| formula | space group | method | result |
|---|---|---|---|
| Mg2AgGaTe4 | I-42m | r2SCAN | conventional cell volume 516.2 Å³; number of atoms in the cell 16 |
| CaAuZn | No. 62 | r2SCAN | cell volume 253.0 Å³; number of formula units Z 4 |
| ZrGa2Ge | No. 123 | r2SCAN | volume of the conventional unit cell 69.91 Å³; number of atoms in the cell 4; volume per atom 17.48 Å³ |
| KAmO2(CO3) | No. 194 | r2SCAN | unit cell volume 223.2 Å³; number of atoms in the cell 16 |
| gamma-lithium aluminum oxide | - | rVV10 | unit cell volume (16 atoms) 170.9 Å³; volume per atom 10.68 Å³ |
| vacancy-ordered double perovskite Rb2WCl6 | - | LDA | unit cell volume (36 atoms) 870.1 Å³ |
| Mo4C3 | No. 160 | PBEsol | cell volume (hexagonal axes, Z = 3) 230.9 Å³; volume per atom 11.00 Å³ |
| ordered Hf0.5Ti0.5O2 | No. 109 | PBE | cell volume 280.9 Å³; number of atoms in the cell 24 |
| YScZrO5 | No. 1 | r2SCAN | cell volume 402.6 Å³; number of formula units Z 4 |
| Ba3NbSn2O9 | No. 164 | HSE06 | conventional cell volume 218.0 Å³; number of formula units Z 1 |
| Co2Ni3Pt5Cu6 | No. 1 | MACE-MPA-0 (machine-learned potential) | conventional cell volume (Z = 1) 208.5 Å³ |
| B82-Zr2Al | - | r2SCAN | cell volume V 123.3 Å³; number of formula units Z 2; volume per atom 20.55 Å³ |
| RbHfCl3 | P63/mmc | r2SCAN | unit cell volume 270.2 Å³; number of atoms in the cell 10 |
| Mg2V3O8 | No. 12 | HSE06 | cell volume V (26 atoms) 266.1 Å³ |
| CdHg2Mn2O5 | No. 160 | CHGNet 0.3.0 (machine-learned potential) | unit cell volume (hexagonal axes) 493.4 Å³; number of formula units Z 3 |
| WMo2O6 | P42/mnm | PBEsol | unit-cell volume 195.4 Å³; number of atoms in the cell 18 |